Calculated properties

AlB2As3 [P63mc] / r²SCAN+D4 / unit cell volume: 197.2 Å³ / number of formula units Z: 2 / volume per atom: 16.43 Å³
scheelite-type AsBiO$_4$ / PBE / unit cell volume: 314.9 Å³ / number of atoms in the cell: 24 / volume per atom: 13.12 Å³
AgBiF$_4$ [P4/mmm] / PET-MAD-S 1.6 (machine-learned potential) / unit cell volume: 91.04 Å³ / number of formula units Z: 1
Ce$_2$GeIr [P2$_1$/m] / PBEsol / unit cell volume (8 atoms): 180.5 Å³
CGa$_2$V$_2$ [P$\bar{3}$m1] / r2SCAN / unit cell volume (5 atoms): 64.15 Å³
BeCu2SiSe4 [I-42m] / PBEsol / unit cell volume (Z = 2): 309.5 Å³
double perovskite Ca$_2$MgO$_6$Te / HSE06 / unit cell volume: 233.2 Å³ / number of formula units Z: 2
GaLa$_3$MgO$_8$Sr [Amm2] / HSE06 / unit cell volume: 374.9 Å³ / number of atoms in the cell: 28
LaMgY$_2$ [P4mm] / r2SCAN / unit cell volume (4 atoms): 129.4 Å³
VNbC2 [P-6m2] / PBEsol / unit cell volume: 46.92 Å³ / number of atoms in the cell: 4
Se$_2$TlY [R$\bar{3}$m] / HSE06 / unit cell volume (hexagonal axes): 350.8 Å³ / number of atoms in the cell: 12 / volume per atom: 29.23 Å³
As$_4$BeSn$_2$Zn [I$\bar{4}$2m] / MACE-MPA-0 (machine-learned potential) / unit cell volume (16 atoms): 390.6 Å³
In12V3ReO28 [Imm2] / r²SCANh / unit cell volume: 1056 Å³ / number of formula units Z: 2
Ba$_3$S$_4$Sr [R$\bar{3}$m] / AM05 / unit cell volume (hexagonal axes): 739.5 Å³ / number of atoms in the cell: 24
Ge$_2$Sc$_2$Te$_5$ [P$\bar{3}$m1] / rVV10 / unit cell volume (Z = 1): 267.8 Å³ / volume per atom: 29.76 Å³
In$_3$Pt$_2$ [P$\bar{3}$m1] / LDA / unit cell volume (Z = 1): 97.10 Å³
LiLuPb [P63/mmc] / r2SCAN / unit cell volume (6 atoms): 134.9 Å³ / volume per atom: 22.49 Å³
Cr$_3$FeS$_6$ [R3] / r2SCAN / unit cell volume (hexagonal axes, Z = 3): 555.3 Å³
Pb$_8$SSe$_7$ [P$\bar{6}$m2] / PBEsol / unit cell volume: 549.9 Å³ / number of formula units Z: 1 / volume per atom: 34.37 Å³
CGe$_3$PbSi$_3$ [R3m] / r2SCAN / unit cell volume (hexagonal axes): 495.0 Å³ / number of formula units Z: 3
Bi$_3$CsSn$_4$ [P4/mmm] / PET-OMat-S (machine-learned potential) / unit cell volume: 306.3 Å³ / number of atoms in the cell: 8
β-PbO2 [P42/mnm] / PET-OMAD-S (machine-learned potential) / unit cell volume (Z = 2): 85.84 Å³
Cu2TlGaSe4 [I-42m] / HSE06 / unit cell volume (16 atoms): 381.3 Å³
Ba2Pd2I [P63/mmc] / r²SCAN+rVV10 / unit cell volume: 334.6 Å³ / number of atoms in the cell: 10 / volume per atom: 33.46 Å³